Computed values

compound, space group, theory, result
Ca₂Cu₃Ga₅, "P-4m2, No. 115", r²SCAN, mean Bader charge (Ca) 1.41 e; mean Bader charge (Cu) -0.44 e; mean Bader charge (Ga) -0.30 e
In₅Ga₄Sn₂, "C2/m, No. 12", r²SCAN, mean Bader charge (In) 0.11 e; mean Bader charge (Ga) -0.12 e; mean Bader charge (Sn) -0.02 e
Zr₃Mn₆P₅, "Pmmn, No. 59", r²SCAN, mean Bader charge (Zr) 1.60 e; mean Bader charge (Mn) 0.35 e; mean Bader charge (P) -1.38 e
Ca₄Pt₃Bi₈, "P-4m2, No. 115", r²SCAN+rVV10, mean Bader charge (Ca) 1.39 e; mean Bader charge (Pt) -1.09 e; mean Bader charge (Bi) -0.28 e
ScMg₄Zr, "Pmmm, No. 47", r²SCAN, mean Bader charge (Sc) -0.26 e; mean Bader charge (Zr) -2.79 e
Na₄CoAuO₅, "Cmcm, No. 63", r²SCAN+U, mean Bader charge (Na) 0.87 e; mean Bader charge (Co) 1.56 e; mean Bader charge (Au) 0.97 e; mean Bader charge (O) -1.20 e
Ba3Si, Pnma, r²SCAN+rVV10, mean Bader charge (Si) -2.17 e
La₄MgAg₃, "Pmmm, No. 47", r²SCAN, mean Bader charge (La) 1.14 e; mean Bader charge (Mg) -0.24 e; mean Bader charge (Ag) -1.44 e
C₁₃H₁₀BrNO, "P-1, No. 2", r²SCAN+rVV10, mean Bader charge (C) 0.11 e; mean Bader charge (H) 0.12 e; mean Bader charge (O) -1.24 e; mean Bader charge (N) -1.32 e; mean Bader charge (Br) -0.09 e
CsC₄O₂N₂H₃S, "C2/m, No. 12", r²SCAN, mean Bader charge (Cs) 0.88 e; mean Bader charge (C) 0.85 e; mean Bader charge (O) -1.29 e; mean Bader charge (N) -1.34 e; mean Bader charge (H) 0.38 e; mean Bader charge (S) -0.14 e
CsBiMn₂I₈, "R-3, No. 148", r²SCAN+U+rVV10, mean Bader charge (Cs) 0.86 e; mean Bader charge (Bi) 1.22 e; mean Bader charge (Mn) 1.15 e; mean Bader charge (I) -0.55 e
Sr₂CaSe₃, "P-3m1, No. 164", r²SCAN+rVV10, mean Bader charge (Sr) 1.50 e; mean Bader charge (Ca) 1.51 e; mean Bader charge (Se) -1.50 e
SrCa₈Rh₂, "C2/m, No. 12", r²SCAN, mean Bader charge (Sr) 0.14 e; mean Bader charge (Ca) 0.81 e; mean Bader charge (Rh) -3.33 e
Ba₆Au₂P, "Pnnm, No. 58", r²SCAN, mean Bader charge (Ba) 0.93 e; mean Bader charge (Au) -1.81 e; mean Bader charge (P) -1.99 e
Na₃Sc₃TiS₈, "R-3m, No. 166", r²SCAN, mean Bader charge (Na) 0.87 e; mean Bader charge (Sc) 1.88 e; mean Bader charge (Ti) 1.93 e; mean Bader charge (S) -1.27 e
Sr4BiP2, I-42d, r²SCAN+rVV10, mean Bader charge (Sr) 1.38 e; mean Bader charge (Bi) -1.68 e; mean Bader charge (P) -1.91 e